DFT results

At the r2SCAN+D3(BJ)-ATM level, YCu₄(001) surface [I4/mmm] (t_film = 8.9 Å) shows a mean density of states in a window of roughly ±0.2 eV centred on EF of 0.547 states/eV per atom. At the r2SCAN+rVV10 level, LaSF (101) on KBiS₂ (101̄1) shows a work of separation per unit area of 0.434 J/m², a minimum distance across the interface d_min of 2.76 Å and an interface dipole barrier of 1.86 eV. According to DFT-r2SCAN, the (210) surface of LaZrSbO6 [Pna21] has a surface ionization potential (IP) of 5.65 eV. According to DFT-r2SCAN, CoPd₃ [P4/mmm] ((001)-plane biaxial strain: +2%, cell clamped out of plane) has a mean density of states in a window of roughly ±0.2 eV centred on EF of 0.945 states/eV per atom, an average Fermi velocity of 3.671 10⁵ m/s, a spin polarisation near the Fermi level of -64.25 %, a largest local magnetic moment (spin contribution) of 2.291 μ_B and an average in-plane stress (σxx + σyy)/2 (tensile > 0) of 7.015 GPa. In the lab, unstrained CoPd3 (phase not stated) shows an ordered moment of 1.92 μB (for Co, neutron diffraction). According to r2SCAN+rVV10, Ra₆BiBr₈ [R3̄] has a formation energy per atom of -2.10 eV atom⁻¹. According to DFT-r2SCAN, InSn₃ [P6̄m2] has an energy width ΔE of the hyperbolic window of 0.00 eV and an absorptive part ε2 of the interband dielectric function averaged from 800 to 2500 nm of 86. According to r2SCAN+rVV10 with HSE06 band edges, the MgO₂H₂ (0001)/SiC (111)B [F4̄3m] heterointerface has a band offset VBM(MgO₂H₂) − VBM(SiC) of -4.09 eV and a band offset CBM(MgO₂H₂) − CBM(SiC) of 0.228 eV. At the the RPA on formation and cohesion (on r2SCAN's orbitals) level, rock salt BaO [Fm3̄m] shows a RPA atomization energy per atom of 4.93 eV atom⁻¹ and a RPA energy of formation ΔEf of -2.81 eV atom⁻¹. In the lab, BaO (Fm-3m) shows a cohesive energy of 235 kcal/mol (six-coordinate structure) and a formation enthalpy of -553.5 kJ/mol (NaCl type, 298 K). According to DFT-r2SCAN, BiFeIrO₆(101̄2) surface [P3̄1c] (O termination above O, O and O) has a surface formation energy of 0.69 J/m². According to DFT-HSE06, Ca₃As₂P [P6̄2m] (ε_[0001] = +0.75%, uniaxial) has a calculated min. direct gap of 1.659 eV, a strain energy of 0.437 meV per atom and a uniaxial tensile stress (negative in compression) of 0.726 GPa. At the r2SCAN+rVV10 level, LaY₄As₅ [C2/m] shows a calculated bandgap energy of 0.00 eV. According to r2SCAN shifted to the HSE06 gap, NaGeO(PO₄) [C2/c] has an index of refraction at 589 nm approximately perpendicular to the bc-plane of 1.70, a n (E ∥ b, λ = 589 nm) of 1.72 and an index of refraction at 589 nm for light polarized 7° from the c-axis of 1.73. According to DFT-r2SCAN, CsKRuF₆ [Cm] has a me* (DOS) of 31 m_e, an effective conduction band density of states (300 K) of 4.4e+21 cm⁻³, a splitting between the lowest CB and the next like-spin CB of 0.03 eV, a mh of 26 m_e, a DOS effective mass m*_DOS (holes) of 20 m_e and a NV (300 K) of 2.3e+21 cm⁻³. At the DFT-r2SCAN level, CaRhIrSi2 [I-4m2] shows an electric field gradient (EFG) Vzz at calcium nuclei of -2.11 ×10²¹ V/m², a quadrupole asymmetry parameter for calcium of 0.00, a size of the Ca NMR quadrupolar coupling CQ of 2.08 MHz and a frequency of the uppermost Ca NQR line of 0.447 MHz. According to DFT-r2SCAN, Mo₄Zn₅Ga₅ [Cmmm] has a density of 7.96 g/cm^3, an energy above the convex hull of competing phases of 64 meV per atom, a cohesion energy of 3.23 eV atom⁻¹ and a density of states at the Fermi level of 0.51 per eV per atom. According to DFT (LDA), A15 Cr₃Si (-3.6% equibiaxial strain in (001)) has a mean density of states in a window of roughly ±0.2 eV centred on EF of 0.628 states/eV per atom.